DFT results

Calculations on B2 TiPt (Pm-3m) with r²SCAN (remark: elastically unstable) yield a calculated density of 12.8 g/cm3. With r²SCAN, we obtain for Ti4InGeC2 (P-6m2) a Ge quadrupolar coupling magnitude of 105 MHz, a maximum germanium nuclear quadrupole resonance (NQR) frequency of 17.5 MHz, a main component Vzz of the EFG tensor at C of 0.18 ×10²¹ V/m² and a η of the EFG at C of 0.00. Calculations on MgTaB4 (P6/mmm) with r²SCAN yield a rigidity modulus of 188 GPa, a Young's modulus of 434 GPa, a Poisson's ratio of 0.16, a calculated density of 7.35 g/cm3, an inverse volume compressibility of 204 GPa and a universal anisotropic index of 0.93. Calculations on Sn₂Si (P-3m1) with LDA yield a mean density of states in a window of roughly ±0.2 eV centred on EF of 0.173 states/eV per atom. With r²SCAN+U, we obtain for MnFe₂Sb₂(PO₄)₆ (R-3) (T = 300 K) a frequency below which phonons contribute 50% of κL of 75 1/cm and a frequency below which phonons contribute 90% of κL of 330 1/cm. With r²SCAN, we obtain for RbKRhF6 (P3m1) a total magnetic moment per atom of 0.00 μ_B/atom. Calculations on C₁₂H₁₁N₃O₂ (P-1) with r²SCAN+rVV10 yield an E_hull of 289 meV atom⁻¹, an E_coh of 5.01 eV atom⁻¹ and a calculated density of 1.47 g/cm3. With r²SCAN, we obtain for amorphous 34.2In₂O₃-65.8ZnO (mol%) (remark: a learned potential made the glass) a static relative permittivity εr of 14.228.